YFe2B2(001) slab (I4/mmm), terminated by a half layer of Y, with B beneath by DFT-r2SCAN -> change in distance of the outermost Y atoms from the slab midplane on relaxation -0.21 Å
V2Ru(001) slab (I4/mmm), terminated by a half layer of Ru, with V beneath by DFT-r2SCAN -> change in distance of the outermost Ru atoms from the slab midplane on relaxation -0.27 Å
alpha-ZrPt(010) slab, Zr-terminated, with Pt beneath by DFT-r2SCAN -> change in distance of the outermost Zr atoms from the slab midplane on relaxation -0.11 Å
SrZr(BO3)2 (R-3), (10-14) surface, ending in O over O and SrZrB2O2 by DFT-r2SCAN -> change in distance of the outermost O atoms from the slab midplane on relaxation -0.32 Å
AsSe2(110) slab (C2/m), As-terminated, with Se beneath by r2SCAN+rVV10 -> change in distance of the outermost As atoms from the slab midplane on relaxation -0.16 Å
BaRh2P2(101) slab (I4/mmm), P-terminated, with Rh beneath by DFT-r2SCAN -> change in distance of the outermost P atoms from the slab midplane on relaxation 0.04 Å
AuBe5-type ZrNi5(110) slab (F-43m), terminated by a half layer of Ni, with ZrNi3 beneath by DFT-r2SCAN -> change in distance of the outermost Ni atoms from the slab midplane on relaxation -0.13 Å
LuWO4Cl(111) slab (P-1), LuO-terminated, with OCl beneath by DFT-r2SCAN -> change in distance of the outermost O atoms from the slab midplane on relaxation -0.19 Å, change in distance of the outermost Lu atoms from the slab midplane on relaxation -0.48 Å